Calculated properties

crystal & symmetry & functional & result \\
\hline
cubic RuCuZn2 & Fm-3m, cubic & PET-MAD-S 1.6 (machine-learned potential) & unit-cell volume 205.5 Å³; number of formula units Z 4 \\
trigonal WHfS2Te2 & P3m1, trigonal & rVV10 & unit-cell volume 144.9 Å³; number of formula units Z 1 \\
CsKMg2SbAs & Imm2 & PET-MAD-S 1.6 (machine-learned potential) & unit-cell volume 773.0 Å³; number of formula units Z 4; volume per atom 32.21 Å³ \\
triclinic C14H13BrO4 & P-1, triclinic & r²SCAN+rVV10 & unit-cell volume 627.2 Å³; number of atoms in the cell 64 \\
orthorhombic Y3SbS2 & Immm, orthorhombic & DFT-HSE06 & unit-cell volume (Z = 2) 285.8 Å³ \\
orthorhombic TaRuRhNi & Pmmm, orthorhombic & DFT (LDA) & unit-cell volume (Z = 1) 53.10 Å³ \\
cubic Cs3TeO4Cl & P-43m, cubic & DFT-PBEsol & unit-cell volume 264.8 Å³; number of atoms in the cell 9; volume per atom 29.42 Å³ \\
rutile-type iron difluoride & - & r²SCAN+U & unit-cell volume (6 atoms) 73.56 Å³ \\
PdGaSn & F-43m & DFT-HSE06 & unit-cell volume 239.9 Å³; number of formula units Z 4; volume per atom 20.00 Å³ \\
monoclinic W4FeNiB4 & C2/m, monoclinic & SevenNet-l3i5 (machine-learned potential) & unit-cell volume 208.5 Å³; number of formula units Z 2; volume per atom 10.42 Å³ \\
trigonal SrYb(OH)2Cl2 & P3m1, trigonal & DFT-r2SCAN & unit-cell volume (8 atoms) 137.2 Å³ \\
tetragonal KLiTe & P4/nmm, tetragonal & DFT-PBEsol & unit-cell volume 174.7 Å³; number of formula units Z 2 \\
orthorhombic PbNi3S4 & Pmmm, orthorhombic & DFT (LDA) & unit-cell volume (Z = 1) 142.0 Å³ \\
tetragonal YSc2In3 & P4/mmm, tetragonal & DFT-r2SCAN & unit-cell volume (6 atoms) 142.1 Å³ \\
orthorhombic MnTaNbO6 & P2_12_12, orthorhombic & DFT-HSE06 & unit-cell volume (Z = 4) 424.8 Å³ \\
monoclinic ordered Sc0.6Ga0.4N & C2/m, monoclinic & SevenNet-0 (machine-learned potential) & unit-cell volume 216.7 Å³; number of atoms in the cell 20 \\
monoclinic MgZn2SeTe2 & Cm, monoclinic & DFT-PBEsol & unit-cell volume (24 atoms) 660.5 Å³; volume per atom 27.52 Å³ \\
hexagonal K6ZnTe4 & P6_3mc, hexagonal & PET-OMat-S (machine-learned potential) & unit-cell volume (Z = 2) 885.8 Å³ \\
Ta4GaZnC2 & P-6m2 & DFT-PBEsol & unit-cell volume 112.2 Å³; number of atoms in the cell 8; volume per atom 14.03 Å³ \\
orthorhombic Mo2GaB2 & Cmmm, orthorhombic & DFT-r2SCAN & unit-cell volume 110.6 Å³; number of formula units Z 2 \\
cubic RbPN2 & Fd-3m, cubic & DFT-r2SCAN & unit-cell volume (32 atoms) 421.4 Å³ \\
Ba5Ru2O9(O2) & C2/c & DFT-r2SCAN & unit-cell volume (72 atoms) 1116 Å³ \\
double perovskite Ca2AlTaO6 & - & PBE+D3 & unit-cell volume 222.4 Å³; number of formula units Z 2 \\
cubic Nb6MoRu & Pm-3, cubic & DFT-r2SCAN & unit-cell volume (8 atoms) 138.6 Å³; volume per atom 17.32 Å³ \\
MgZr6In & Fm-3m & DFT-r2SCAN & unit-cell volume (32 atoms) 714.9 Å³ \\
hexagonal AgRuF7 & P6_3mc, hexagonal & r²SCAN+rVV10 & unit-cell volume (Z = 2) 295.7 Å³ \\
Ta5W & Cmmm & DFT-PBEsol & unit-cell volume (12 atoms) 207.3 Å³; volume per atom 17.27 Å³ \\
CsSiPTe & C2/m & r²SCAN+rVV10 & unit-cell volume 561.9 Å³; number of atoms in the cell 16 \\
trigonal BaSn(PO4)2 & P-3, trigonal & DFT-r2SCAN & unit-cell volume (12 atoms) 164.2 Å³ \\
cubic Rb2TlScF6 & Fm-3m, cubic & r²SCAN0 & unit-cell volume 787.2 Å³; number of formula units Z 4 \\
trigonal TiSSe & P-3m1, trigonal & DFT (LDA) & unit-cell volume 111.6 Å³; number of atoms in the cell 6; volume per atom 18.59 Å³ \\
trigonal TaW3S4Se4 & P3m1, trigonal & GFN1-xTB (tight binding) & unit-cell volume (Z = 1) 213.8 Å³; volume per atom 17.82 Å³ \\